First-principles data

## Cd₂OTe (I4̄2d, tetragonal), holes
HSE06 + spin-orbit coupling results
Seebeck coefficient at 300 K and a carrier concentration of 1e+18 cm⁻³: 651 μV K⁻¹
Seebeck coefficient at 300 K and a carrier concentration of 1e+19 cm⁻³: 454 μV K⁻¹
Seebeck coefficient at 300 K and a carrier concentration of 1e+20 cm⁻³: 265 μV K⁻¹
Seebeck coefficient at 300 K and a carrier concentration of 1e+21 cm⁻³: 100 μV K⁻¹

## Ni2In-type CaF2 (P63/mmc), electrons
r2SCAN + spin-orbit coupling results
Seebeck coefficient at 300 K and a carrier concentration of 1e+18 cm⁻³: -444 μV K⁻¹
Seebeck coefficient at 300 K and a carrier concentration of 1e+19 cm⁻³: -250 μV K⁻¹
Seebeck coefficient at 300 K and a carrier concentration of 1e+20 cm⁻³: -91 μV K⁻¹
Seebeck coefficient at 300 K and a carrier concentration of 1e+21 cm⁻³: -22 μV K⁻¹

## Ag2MgSiSe3S (Cm), electrons
r2SCAN + spin-orbit coupling results
Seebeck coefficient at 300 K and a carrier concentration of 1e+18 cm⁻³: -284 μV K⁻¹
Seebeck coefficient at 300 K and a carrier concentration of 1e+19 cm⁻³: -115 μV K⁻¹
Seebeck coefficient at 300 K and a carrier concentration of 1e+20 cm⁻³: -31 μV K⁻¹

## Ag2ZnSiS4 (Pmn21), electrons
HSE06 + spin-orbit coupling results
Seebeck coefficient at 300 K and a carrier concentration of 1e+18 cm⁻³: -308 μV K⁻¹
Seebeck coefficient at 300 K and a carrier concentration of 1e+19 cm⁻³: -132 μV K⁻¹
Seebeck coefficient at 300 K and a carrier concentration of 1e+20 cm⁻³: -35 μV K⁻¹

## Cu₂MoS₄ (P4̄2m, tetragonal), electrons
r2SCAN + spin-orbit coupling results
remark: The undoped crystal's own electrons and holes change the coefficient by 10 μV/K or more up to 10¹⁸ per cm³ at 900 K, and the second set's often at heavier doping and lower temperature too. Those values hang on the gap, and on giving electrons and holes the same relaxation time. r2SCAN usually makes a gap too narrow. HSE06 gives these bands a gap of 1.82 eV
Seebeck coefficient at 300 K and a carrier concentration of 1e+18 cm⁻³: -594 μV K⁻¹
Seebeck coefficient at 300 K and a carrier concentration of 1e+19 cm⁻³: -397 μV K⁻¹
Seebeck coefficient at 300 K and a carrier concentration of 1e+20 cm⁻³: -211 μV K⁻¹
Seebeck coefficient at 300 K and a carrier concentration of 1e+21 cm⁻³: -88 μV K⁻¹

## Y4C3 (I-43d), holes
HSE06 + spin-orbit coupling results
Seebeck coefficient at 300 K and a carrier concentration of 1e+18 cm⁻³: 432 μV K⁻¹
Seebeck coefficient at 300 K and a carrier concentration of 1e+19 cm⁻³: 242 μV K⁻¹
Seebeck coefficient at 300 K and a carrier concentration of 1e+20 cm⁻³: 88 μV K⁻¹
Seebeck coefficient at 300 K and a carrier concentration of 1e+21 cm⁻³: 23 μV K⁻¹

## GaF₂ (C2/c, monoclinic), holes
HSE06 + spin-orbit coupling results
Seebeck coefficient at 300 K and a carrier concentration of 1e+18 cm⁻³: 601 μV K⁻¹
Seebeck coefficient at 300 K and a carrier concentration of 1e+19 cm⁻³: 403 μV K⁻¹
Seebeck coefficient at 300 K and a carrier concentration of 1e+20 cm⁻³: 214 μV K⁻¹
Seebeck coefficient at 300 K and a carrier concentration of 1e+21 cm⁻³: 58 μV K⁻¹

## BaGa₂O₃S (Imm2, orthorhombic), electrons
HSE06 + spin-orbit coupling results
Seebeck coefficient at 300 K and a carrier concentration of 1e+18 cm⁻³: -359 μV K⁻¹
Seebeck coefficient at 300 K and a carrier concentration of 1e+19 cm⁻³: -174 μV K⁻¹
Seebeck coefficient at 300 K and a carrier concentration of 1e+20 cm⁻³: -50 μV K⁻¹

## CaSb₂Te₄ (R3̄m, rhombohedral), electrons
r2SCAN + spin-orbit coupling results
remark: The undoped crystal's own electrons and holes change the coefficient by 10 μV/K or more up to 10¹⁸ per cm³ at 600 K and up to 10¹⁹ at 900 K, and the second set's often at heavier doping and lower temperature too. Those values hang on the gap, and on giving electrons and holes the same relaxation time. r2SCAN usually makes a gap too narrow. HSE06 gives these bands a gap of 0.53 eV
Seebeck coefficient at 300 K and a carrier concentration of 1e+18 cm⁻³: -292 μV K⁻¹
Seebeck coefficient at 300 K and a carrier concentration of 1e+19 cm⁻³: -131 μV K⁻¹
Seebeck coefficient at 300 K and a carrier concentration of 1e+20 cm⁻³: -54 μV K⁻¹

## MgCd₂ZnTe₄ (I4̄, tetragonal), electrons
HSE06 + spin-orbit coupling results
Seebeck coefficient at 300 K and a carrier concentration of 1e+18 cm⁻³: -237 μV K⁻¹
Seebeck coefficient at 300 K and a carrier concentration of 1e+19 cm⁻³: -84 μV K⁻¹
Seebeck coefficient at 300 K and a carrier concentration of 1e+20 cm⁻³: -23 μV K⁻¹

## ε-HfH₂, electrons
HSE06 + spin-orbit coupling results
Seebeck coefficient at 300 K and a carrier concentration of 1e+18 cm⁻³: -5 μV K⁻¹
Seebeck coefficient at 300 K and a carrier concentration of 1e+19 cm⁻³: -5 μV K⁻¹
Seebeck coefficient at 300 K and a carrier concentration of 1e+20 cm⁻³: -5 μV K⁻¹
Seebeck coefficient at 300 K and a carrier concentration of 1e+21 cm⁻³: -6 μV K⁻¹

## half-Heusler YPdSb (F4̄3m, cubic), electrons
HSE06 + spin-orbit coupling results
Seebeck coefficient at 300 K and a carrier concentration of 1e+18 cm⁻³: -581 μV K⁻¹
Seebeck coefficient at 300 K and a carrier concentration of 1e+19 cm⁻³: -387 μV K⁻¹
Seebeck coefficient at 300 K and a carrier concentration of 1e+20 cm⁻³: -192 μV K⁻¹
Seebeck coefficient at 300 K and a carrier concentration of 1e+21 cm⁻³: -47 μV K⁻¹

## Sr₂ZnPN (P2₁/m, monoclinic), holes
HSE06 + spin-orbit coupling results
Seebeck coefficient at 300 K and a carrier concentration of 1e+18 cm⁻³: 464 μV K⁻¹
Seebeck coefficient at 300 K and a carrier concentration of 1e+19 cm⁻³: 271 μV K⁻¹
Seebeck coefficient at 300 K and a carrier concentration of 1e+20 cm⁻³: 112 μV K⁻¹
Seebeck coefficient at 300 K and a carrier concentration of 1e+21 cm⁻³: 15 μV K⁻¹

## CuAlSnS4 (Imma), holes
r2SCAN + spin-orbit coupling results
remark: The undoped crystal's own electrons and holes change the coefficient by 10 μV/K or more up to 10¹⁸ per cm³ at 600 K and up to 10¹⁹ at 900 K, and the second set's often at heavier doping and lower temperature too. Those values, of which some even have their sign reversed, hang on the gap, and on giving electrons and holes the same relaxation time. r2SCAN usually makes a gap too narrow. HSE06 gives these bands a gap of 1.46 eV
Seebeck coefficient at 300 K and a carrier concentration of 1e+18 cm⁻³: 700 μV K⁻¹
Seebeck coefficient at 300 K and a carrier concentration of 1e+19 cm⁻³: 501 μV K⁻¹
Seebeck coefficient at 300 K and a carrier concentration of 1e+20 cm⁻³: 304 μV K⁻¹
Seebeck coefficient at 300 K and a carrier concentration of 1e+21 cm⁻³: 117 μV K⁻¹

## BaAlTaO₅ (C2/c, monoclinic), electrons
r2SCAN + spin-orbit coupling results
Seebeck coefficient at 300 K and a carrier concentration of 1e+18 cm⁻³: -720 μV K⁻¹
Seebeck coefficient at 300 K and a carrier concentration of 1e+19 cm⁻³: -522 μV K⁻¹
Seebeck coefficient at 300 K and a carrier concentration of 1e+20 cm⁻³: -323 μV K⁻¹
Seebeck coefficient at 300 K and a carrier concentration of 1e+21 cm⁻³: -125 μV K⁻¹

## ZnWN₂ (P6₃/mmc, hexagonal), electrons
HSE06 + spin-orbit coupling results
Seebeck coefficient at 300 K and a carrier concentration of 1e+18 cm⁻³: -550 μV K⁻¹
Seebeck coefficient at 300 K and a carrier concentration of 1e+19 cm⁻³: -353 μV K⁻¹
Seebeck coefficient at 300 K and a carrier concentration of 1e+20 cm⁻³: -168 μV K⁻¹
Seebeck coefficient at 300 K and a carrier concentration of 1e+21 cm⁻³: -48 μV K⁻¹

## SrAu₂SnS₄ (I222, orthorhombic), electrons
HSE06 + spin-orbit coupling results
Seebeck coefficient at 300 K and a carrier concentration of 1e+18 cm⁻³: -378 μV K⁻¹
Seebeck coefficient at 300 K and a carrier concentration of 1e+19 cm⁻³: -189 μV K⁻¹
Seebeck coefficient at 300 K and a carrier concentration of 1e+20 cm⁻³: -57 μV K⁻¹

## MgPtAu₂O₄ (P2/m, monoclinic), electrons
r2SCAN + spin-orbit coupling results
remark: The undoped crystal's own electrons and holes change the coefficient by 10 μV/K or more up to 10¹⁹ per cm³ at 300 K, up to 10²⁰ at 600 K and up to 10²⁰ at 900 K, and the second set's often at heavier doping and lower temperature too. Those values, of which some even have their sign reversed, hang on the gap, and on giving electrons and holes the same relaxation time. r2SCAN usually makes a gap too narrow. HSE06 gives these bands a gap of 0.75 eV
Seebeck coefficient at 300 K and a carrier concentration of 1e+18 cm⁻³: 9 μV K⁻¹
Seebeck coefficient at 300 K and a carrier concentration of 1e+19 cm⁻³: -254 μV K⁻¹
Seebeck coefficient at 300 K and a carrier concentration of 1e+20 cm⁻³: -156 μV K⁻¹
Seebeck coefficient at 300 K and a carrier concentration of 1e+21 cm⁻³: -53 μV K⁻¹

## Hf₂TiNi₂Pd₂As₄ (Pm, monoclinic), holes
r2SCAN + spin-orbit coupling results
remark: The undoped crystal's own electrons and holes change the coefficient by 10 μV/K or more up to 10²⁰ per cm³ at 300 K, up to 10²¹ at 600 K and up to 10²¹ at 900 K, and the second set's often at heavier doping and lower temperature too. Those values, of which some even have their sign reversed, hang on the overlap, and on giving electrons and holes the same relaxation time. r2SCAN can close a real gap. HSE06 gives these bands no gap
Seebeck coefficient at 300 K and a carrier concentration of 1e+18 cm⁻³: 0 μV K⁻¹
Seebeck coefficient at 300 K and a carrier concentration of 1e+19 cm⁻³: 1 μV K⁻¹
Seebeck coefficient at 300 K and a carrier concentration of 1e+20 cm⁻³: 12 μV K⁻¹
Seebeck coefficient at 300 K and a carrier concentration of 1e+21 cm⁻³: 44 μV K⁻¹

## AgNO₃ (R3m, rhombohedral), holes
HSE06 + spin-orbit coupling results
Seebeck coefficient at 300 K and a carrier concentration of 1e+18 cm⁻³: 734 μV K⁻¹
Seebeck coefficient at 300 K and a carrier concentration of 1e+19 cm⁻³: 536 μV K⁻¹
Seebeck coefficient at 300 K and a carrier concentration of 1e+20 cm⁻³: 339 μV K⁻¹
Seebeck coefficient at 300 K and a carrier concentration of 1e+21 cm⁻³: 155 μV K⁻¹

## Rb₃Ta(O₂)₄ (I4̄2m, tetragonal), holes
r2SCAN + spin-orbit coupling results
remark: The holes are so heavy that they may hop rather than move in bands, which the calculation assumes
Seebeck coefficient at 300 K and a carrier concentration of 1e+18 cm⁻³: 748 μV K⁻¹
Seebeck coefficient at 300 K and a carrier concentration of 1e+19 cm⁻³: 549 μV K⁻¹
Seebeck coefficient at 300 K and a carrier concentration of 1e+20 cm⁻³: 351 μV K⁻¹
Seebeck coefficient at 300 K and a carrier concentration of 1e+21 cm⁻³: 153 μV K⁻¹

## BaWO₄ (Cmcm, orthorhombic), electrons
r2SCAN + spin-orbit coupling results
Seebeck coefficient at 300 K and a carrier concentration of 1e+18 cm⁻³: -460 μV K⁻¹
Seebeck coefficient at 300 K and a carrier concentration of 1e+19 cm⁻³: -267 μV K⁻¹
Seebeck coefficient at 300 K and a carrier concentration of 1e+20 cm⁻³: -109 μV K⁻¹
Seebeck coefficient at 300 K and a carrier concentration of 1e+21 cm⁻³: -65 μV K⁻¹

## Ba₃MgTa₂O₉ (P3̄m1, trigonal), holes
r2SCAN + spin-orbit coupling results
Seebeck coefficient at 300 K and a carrier concentration of 1e+18 cm⁻³: 745 μV K⁻¹
Seebeck coefficient at 300 K and a carrier concentration of 1e+19 cm⁻³: 547 μV K⁻¹
Seebeck coefficient at 300 K and a carrier concentration of 1e+20 cm⁻³: 350 μV K⁻¹
Seebeck coefficient at 300 K and a carrier concentration of 1e+21 cm⁻³: 163 μV K⁻¹

## Li₂O₂ (P6̄m2, hexagonal), electrons
HSE06 + spin-orbit coupling results
Seebeck coefficient at 300 K and a carrier concentration of 1e+18 cm⁻³: -546 μV K⁻¹
Seebeck coefficient at 300 K and a carrier concentration of 1e+19 cm⁻³: -349 μV K⁻¹
Seebeck coefficient at 300 K and a carrier concentration of 1e+20 cm⁻³: -167 μV K⁻¹
Seebeck coefficient at 300 K and a carrier concentration of 1e+21 cm⁻³: -54 μV K⁻¹